formula & space group & theory & remark & result \\
\hline
YCo$_2$P$_2$ & I4/mmm, tetragonal & PET-OMat-S (machine-learned potential) & - & volume of the conventional unit cell 138.3 Å³; number of formula units Z 2 \\
Cu$_2$MnSiSe$_4$ & Pmn2$_1$, orthorhombic & DFT (r2SCAN) & - & volume of the conventional unit cell (Z = 2) 347.0 Å³; volume per atom 21.69 Å³ \\
KNaCaSiO4 & I-4 & DFT (r2SCAN) & - & volume of the conventional unit cell 232.5 Å³; number of formula units Z 2 \\
Cu3Nb2O8 & P-1 & DFT (r2SCAN) & - & volume of the conventional unit cell (Z = 1) 149.5 Å³; volume per atom 11.50 Å³ \\
ordered Hf$_{0.5}$Ti$_{0.5}$O$_2$ & P2/c, monoclinic & SevenNet-l3i5 (machine-learned potential) & - & volume of the conventional unit cell (12 atoms) 155.4 Å³ \\
TaNbO$_4$ & Cmmm, orthorhombic & DFT (PBEsol) & - & volume of the conventional unit cell 140.0 Å³; number of formula units Z 2; volume per atom 11.67 Å³ \\
La$_2$YCd & P4/mmm, tetragonal & DFT (PBEsol) & doubtful: two programs disagree under PBEsol & volume of the conventional unit cell 117.8 Å³; number of atoms in the cell 4 \\
Ag$_2$AlGaS$_4$ & I$\bar{4}$2m, tetragonal & DFT (r2SCAN) & - & volume of the conventional unit cell (16 atoms) 340.2 Å³ \\